Simulation summary

PtO(SO4) [C2/c] was studied in LDA, where its D_calc equals 6.29 g/cm3 and its DOS at the Fermi level equals 0.51 per eV per atom. Within r2SCAN+U, Li4WO5 [I4] is found to have a D_calc of 5.48 g/cm3 and a signed distance to the hull of all other phases (positive above) of 32 meV per atom. rhombohedral GeSe was studied in vdW-DF-cx, where its D_calc equals 5.64 g/cm3 and its signed distance to the hull of all other phases (positive above) equals -98 meV per atom. Experimentally, GeSe (orthorhombic, Pnma) has a density of 5.529 g/cm³. Within r2SCAN+rVV10, Cs4Ni6Sb3As3 [P-6m2] is found to have a D_calc of 5.76 g/cm3, a signed distance to the hull of all other phases (positive above) of 77 meV per atom, a cohesive energy of 3.48 eV per atom and a DOS at the Fermi level of 0.54 per eV per atom. Li4Mg2Ru2O9 [C2/m] was studied in r²SCAN, where its D_calc equals 4.36 g/cm3 and its cohesive energy equals 4.77 eV per atom. AcAgSb2 [I4/mmm] was studied in GGA-PBEsol, where its D_calc equals 8.78 g/cm3 and its DOS at the Fermi level equals 0.27 per eV per atom. UWB4 [Cmmm] was studied in r²SCAN, where its D_calc equals 12.17 g/cm3, its cohesive energy equals 6.91 eV per atom and its DOS at the Fermi level equals 0.377 per eV per atom. YTe5 [P4/nmm] was studied in r2SCAN+rVV10, where its D_calc equals 6.44 g/cm3, its cohesive energy equals 3.48 eV per atom and its DOS at the Fermi level equals 0.38 per eV per atom. ScMoO3 [R3c] was studied in r2SCAN+U, where its D_calc equals 5.27 g/cm3 and its signed distance to the hull of all other phases (positive above) equals 28 meV per atom. Ti2VC3 [P-3m1] was studied in r²SCAN, where its D_calc equals 5.22 g/cm3, its signed distance to the hull of all other phases (positive above) equals 15 meV per atom, its cohesive energy equals 6.99 eV per atom and its DOS at the Fermi level equals 0.35 per eV per atom. Within r²SCAN, LiGaAl [I41/amd] is found to have a D_calc of 3.67 g/cm3, a cohesive energy of 2.86 eV per atom and a DOS at the Fermi level of 0.235 per eV per atom. OsGe2 [C2/m] was studied in r²SCAN, where its D_calc equals 11.82 g/cm3, its signed distance to the hull of all other phases (positive above) equals -11 meV per atom and its cohesive energy equals 5.35 eV per atom. In experiments on OsGe2 (C2/m), the density is 11.1 g/cm³ (monoclinic, pycnometric). GeS2OF6 [P1] was studied in r2SCAN+D4, where its D_calc equals 2.77 g/cm3 and its signed distance to the hull of all other phases (positive above) equals 167 meV per atom. Nb5B8O2 [P-3m1] was studied in r²SCAN, where its D_calc equals 6.46 g/cm3, its cohesive energy equals 6.93 eV per atom and its DOS at the Fermi level equals 0.244 per eV per atom. Within GGA-PBE, Sc4Rh7P6 [Im-3m] is found to have a D_calc of 7.14 g/cm3, a signed distance to the hull of all other phases (positive above) of 33 meV per atom, a cohesive energy of 5.67 eV per atom and a DOS at the Fermi level of 0.42 per eV per atom. Rb2PtP2 [Cmcm] was studied in r²SCAN, where its D_calc equals 4.89 g/cm3, its signed distance to the hull of all other phases (positive above) equals -9 meV per atom and its cohesive energy equals 3.44 eV per atom. Li2RhPt [P-6m2] was studied in r2SCAN+rVV10, where its D_calc equals 9.79 g/cm3, its signed distance to the hull of all other phases (positive above) equals 32 meV per atom, its cohesive energy equals 4.15 eV per atom and its DOS at the Fermi level equals 0.47 per eV per atom. Al7BSb4As4 [Pm] was studied in r²SCAN, where its D_calc equals 4.102 g/cm3, its average nearest-neighbor distance ⟨dNN⟩ equals 2.447 angstrom, its lattice parameter along the a axis equals 7.150 angstrom, its unit cell dimension b equals 4.127 angstrom, its unit-cell parameter c equals 13.73 angstrom and its lattice parameter β (conventional cell) equals 99.77 deg. Sc3VH11 [P4/mmm] was studied in r²SCAN, where its D_calc equals 3.22 g/cm3, its signed distance to the hull of all other phases (positive above) equals 127 meV per atom, its cohesive energy equals 3.24 eV per atom and its DOS at the Fermi level equals 0.17 per eV per atom. K2LiLaBi2 [P-4m2] was studied in r2SCAN+rVV10, where its D_calc equals 4.69 g/cm3, its signed distance to the hull of all other phases (positive above) equals 49 meV per atom and its cohesive energy equals 2.89 eV per atom. Within GGA-PBEsol, Ag2Re4O13 [P2/m] is found to have a D_calc of 7.70 g/cm3 and a DOS at the Fermi level of 0.30 per eV per atom. Within GGA-PBE, ScV2B2O [Cmmm] is found to have a D_calc of 5.13 g/cm3, a cohesive energy of 6.48 eV per atom and a DOS at the Fermi level of 0.60 per eV per atom. Within r²SCAN, Cu6ScO8 [Fm-3m] is found to have a D_calc of 4.90 g/cm3, a signed distance to the hull of all other phases (positive above) of 12 meV per atom, a cohesive energy of 4.58 eV per atom and a DOS at the Fermi level of 0.10 per eV per atom. LaPtSi [P2_13] was studied in r²SCAN, where its D_calc equals 8.94 g/cm3, its signed distance to the hull of all other phases (positive above) equals -75 meV per atom, its cohesive energy equals 6.00 eV per atom and its DOS at the Fermi level equals 0.46 per eV per atom. CsNi3As3 [P6_3/m] was studied in r2SCAN+rVV10, where its D_calc equals 5.73 g/cm3, its cohesive energy equals 3.88 eV per atom and its DOS at the Fermi level equals 0.532 per eV per atom. BaZr(BO3)2 [R-3] was studied in GGA-PBE, where its D_calc equals 4.26 g/cm3, its signed distance to the hull of all other phases (positive above) equals -23 meV per atom and its cohesive energy equals 6.87 eV per atom. Within r2SCAN+rVV10, ThTe [Pm-3m] is found to have a D_calc of 10.50 g/cm3, a signed distance to the hull of all other phases (positive above) of -93 meV per atom, a cohesive energy of 5.71 eV per atom and a DOS at the Fermi level of 0.42 per eV per atom. Experimentally, it has a density of 10.65 g/cm³ (CsCl type, X-ray density). double perovskite Ca2AlTaO6 was studied in r²SCAN, where its D_calc equals 5.77 g/cm3, its signed distance to the hull of all other phases (positive above) equals -31 meV per atom and its cohesive energy equals 6.64 eV per atom. Within r2SCAN+rVV10, Na2PdSe2 [Cmc2_1] is found to have a D_calc of 4.68 g/cm3, a signed distance to the hull of all other phases (positive above) of -30 meV per atom and a cohesive energy of 3.36 eV per atom. SrAcCo2O6 [I-4m2] was studied in r²SCAN, where its D_calc equals 7.65 g/cm3, its signed distance to the hull of all other phases (positive above) equals 12 meV per atom and its cohesive energy equals 5.46 eV per atom. Within r2SCAN+rVV10, Hf3Nb6Se [Cmcm] is found to have a D_calc of 10.35 g/cm3, a signed distance to the hull of all other phases (positive above) of 77 meV per atom, a cohesive energy of 6.55 eV per atom and a DOS at the Fermi level of 1.06 per eV per atom. Within r2SCAN+rVV10, K2TlTaS4 [P-42_1c] (no spin) is found to have a D_calc of 4.35 g/cm3 and a cohesive energy of 4.35 eV per atom.